First-principles data

compound; symmetry; functional; result
YPdTl; P-62m; GGA-PBE; "unit cell volume 203.8 Å³; number of atoms in the cell 9"
NdZnTl; P63/mmc, no. 194; r²SCAN; "unit cell volume 148.2 Å³; number of formula units Z 2"
Mo2AlC MAX phase; -; r²SCAN+SOC; unit cell volume (Z = 2) 105.6 Å³
ordered Mg0.4Cd0.6Se; R-3m, no. 166; GGA-PBEsol; unit cell volume (hexagonal axes, 30 atoms) 647.5 Å³
Zr2Ir2BiSb; P-4m2, no. 115; B3PW91; unit cell volume (6 atoms) 129.7 Å³
PbS3; P21/m, no. 11; r²SCAN+rVV10; unit cell volume (Z = 2) 203.7 Å³
rock-salt HfN; Fm-3m, no. 225; r²SCAN; "unit cell volume 91.80 Å³; number of formula units Z 4; volume per atom 11.47 Å³"
Pd9PtAg2; P4/mmm, no. 123; r²SCAN; unit cell volume (Z = 1) 183.7 Å³